Computed values

La3Ni2O7 in Cmcm, neutral O vacancy, site 4c at 0 0.69 0.25, O-rich by r²SCAN+U -> defect formation energy without geometry optimisation 3.52 eV, Δμ_tot 2 μ_B
defect chalcopyrite ZnIn₂Te₄ by r²SCAN+rVV10 -> d_NN(Zn–Te) 2.66 Å, d_NN(In–Te) 2.81 Å